First-principles data

phonons at Γ and the response to a field (r²SCAN+rVV10) gives Ga2InAg3Se6 in I-4 a static relative permittivity supplied to AMSET of 10.7 and an effective polar optical phonon energy ħω_po of 24 meV. phonons at Γ and the response to a field (r²SCAN+rVV10) gives Sn2AgLiSi3As6 in I222 (temperature: 300, bands: hse06, carriers: holes, doping: 19) a static relative permittivity supplied to AMSET of 15.9 and an effective polar optical phonon energy ħω_po of 22 meV. phonons at Γ and the response to a field (r²SCAN+rVV10) predicts that Y2SrTe4 in P2/m has a static relative permittivity supplied to AMSET of 13.5 and an effective polar optical phonon energy ħω_po of 22 meV. phonons at Γ and the response to a field (r²SCAN+rVV10) predicts that Cd4Te3S in Pmm2 has a static relative permittivity supplied to AMSET of 10.5 and an effective polar optical phonon energy ħω_po of 24 meV. phonons at Γ and the response to a field (r²SCAN) gives CaFe2O4-type La2BaO4 a static relative permittivity supplied to AMSET of 28.0 and an effective polar optical phonon energy ħω_po of 54 meV. phonons at Γ and the response to a field (r²SCAN) gives RbSb in P2_12_12_1 a static relative permittivity supplied to AMSET of 10.5 and an effective polar optical phonon energy ħω_po of 9 meV. phonons at Γ and the response to a field (r²SCAN) gives Sn4PbZnNa2 in Cc a static relative permittivity supplied to AMSET of 30.6 and an effective polar optical phonon energy ħω_po of 12 meV. phonons at Γ and the response to a field (r²SCAN+rVV10) predicts that GeSi2Te6 in C2/c has a static relative permittivity supplied to AMSET of 12.5 and an effective polar optical phonon energy ħω_po of 16 meV.